Computed values

aluminium hydride (AlH3) (R-3c) / MS2 (remark: doubtful: it includes the strain energy of another functional's geometry) / formation energy -0.13 eV/atom [experiment: formation enthalpy = -2.73 kcal/mol (298 K)]
hafnium(II) chloride (HfCl2) (Fm-3m) / DFT-r2SCAN / density of states within about 0.2 eV of the Fermi level 1.402 states/eV per atom / mean Fermi velocity 1.843 10⁵ m/s
CoRh2Ir2 (P4/nmm) / DFT-r2SCAN / magnetic moment 0.00 μB/atom
KTa(BO3)2 (R-3) / DFT-HSE06 / calculated least direct gap 5.17 eV / density 4.37 g/cm³ / energy above competing phases 10 meV/atom
NaCo2TeO6 (Fdd2) / r²SCAN+U / formation energy -1.33 eV/atom
AgP3 (I-42d) / DFT-r2SCAN / magnetic moment 0.00 μB/atom
cadmium pyroborate (Cd2B2O5) (P-1) / r²SCAN+rVV10 / shear modulus 32 GPa / Young's modulus 88 GPa
W2SSe3 (P2/m), sheet, 2 layers / SevenNet-l3i5+D3(BJ) (machine-learned potential) / cleavage energy 0.53 J/m2
InGa2P3 (I-4m2) / DFT-PBEsol / density 4.416 g/cm³ / mean distance to the nearest neighbour 2.394 Å / lattice constant a 3.940 Å / lattice constant c 16.82 Å / mean distance from the P site to its 4 nearest neighbours 2.419 Å
KFe2SbO5 (R3) / r²SCAN+U / density 4.22 g/cm³ / energy above competing phases 56 meV/atom
CdNiBr4 (R-3m) / r²SCAN+rVV10 (remark: or more) / hole mass in the heaviest direction 50 mₑ
zinc(II) chloride (ZnCl2) (Pna2_1) / r²SCAN+rVV10, for one domain at 0 K / size of the longitudinal piezoelectric coefficient d along c 9.4 pC/N